At the MACE-MPA-0 (machine-learned potential) level, Mn2CoGa (P4mm) shows a wavenumber of the lowest-lying optical phonon at the Brillouin zone centre (negative if imaginary) of 145.6 cm^-1. According to DFT (r2SCAN), LaPd2Al (P63/mmc) has an average La Bader charge of 1.55 e, an average Pd Bader charge of -1.46 e and an average Al Bader charge of 1.37 e. At the DFT (r2SCAN) level, Cs2Rb(CO3)2 (C2/m) shows a magnetization M of 0.1 μ_B/atom. According to r2SCAN+rVV10 and r2SCAN, C6H16Cl2N2O3 (P21) (remark: signs depend on the cell's orientation) has an e34 component of the piezoelectric stress tensor of 0.02 C/m² and an e36 component of the piezoelectric stress tensor of 0.02 C/m².